- Ru2P contact on Si(100): r2SCAN with HSE06 band edges (remark: this method failed its lab check) electron barrier 0.53 eV, hole barrier 0.59 eV
- Zr5Si3 contact on Si(100), with interfacial O: r2SCAN with HSE06 band edges (remark: this method failed its lab check) electron barrier 0.35 eV, hole barrier 0.77 eV
- film of Au(001) on La2O3(0001): r2SCAN+rVV10 with HSE06 band edges electron barrier 3.13 eV
- Pm-3m SrMg(110) on Fm-3m SrF2(110): r2SCAN+rVV10 with HSE06 band edges (remark: this method failed a lab check: a barrier's change between two metals on one substrate) electron barrier 1.26 eV, hole barrier 7.81 eV